Computed values

[PBE+D3(BJ)] trigonal Mg3H4O5 (No. 164), uniaxial strain ε = +0.8% along [1-100]: directional harmonic mean hole mass ⟨1/m_h*⟩⁻¹ = 1.242 m_0, elastic strain energy = 0.199 meV/atom, uniaxial normal stress (compression negative) = 1.341 GPa
[SCAN] antifluorite K2Te (remark: doubtful): directional harmonic mean hole mass ⟨1/m_h*⟩⁻¹ = 8.623 m_0
[PBEsol] antifluorite Rb2Te (Fm-3m) (remark: doubtful): directional harmonic mean hole mass ⟨1/m_h*⟩⁻¹ = 2.156 m_0
[PBEsol] MgNb2O6 (P21212): directional harmonic mean hole mass ⟨1/m_h*⟩⁻¹ = 2.604 m_0, relative energy vs. Pbcn ordering = 37.88 meV/atom